Calculated properties

Rb2Al2O(OH)6 (Aea2) / r2SCAN meta-GGA / energy above the convex hull 0.0 meV per atom / E_coh 4.41 eV per atom / calculated density 2.82 g/cc